Simulation summary

We ran r²SCAN on ThRh₃Au₂ in P-3m1 and found that its cell volume V is 418.3 Å³ and its number of formula units Z is 4. When BAlP₂ in R3m is calculated with PBE, the cell volume (hexagonal axes) is 194.3 Å³, the number of formula units Z is 3 and the volume per atom is 16.19 Å³. We ran r²SCAN on Ag₂PbTe₃ in Cm and found that its volume of the unit cell (Z = 2) is 415.6 Å³ and its volume per atom is 34.63 Å³. When GdNbSiN₄ in Pnma is calculated with r²SCAN, the cell volume is 376.9 Å³ and the number of formula units Z is 4.